Computed values

At the r²SCAN level, rhombohedral Al1 Mg3 Ni4 Y16 (R3m) shows a unit-cell volume (hexagonal axes, Z = 3) of 1905 Å³ and a volume per atom of 26.46 Å³.
According to HSE03, cubic Co4 Hf1 Zn1 (F-43m) (remark: doubtful) has a unit-cell volume (24 atoms) of 328.0 Å³.
According to r²SCAN, triclinic Al2 O6 Ra3 (P-1) has a unit-cell volume of 211.4 Å³, a number of atoms in the cell of 11 and a volume per atom of 19.22 Å³.
According to r2SCAN+D3(BJ), Ti3TeS5 (Cm) has a unit-cell volume (18 atoms) of 372.1 Å³.
At the r²SCAN level, hexagonal holmium(III) sulfide (Ho2S3) (P6_322) shows a unit-cell volume of 248.5 Å³ and a number of atoms in the cell of 10.
According to SevenNet-l3i5 (machine-learned potential), monoclinic Nb1 P4 Ta1 V2 (Cm) has a unit-cell volume of 239.0 Å³ and a number of atoms in the cell of 16.
At the r2SCAN+rVV10 level, Ba3SbTe (P3m1) shows a unit-cell volume (Z = 1) of 268.6 Å³.
According to r2SCAN+rVV10, hexagonal Mn3 S2 Se1 (P-62m) has a unit-cell volume (12 atoms) of 211.9 Å³.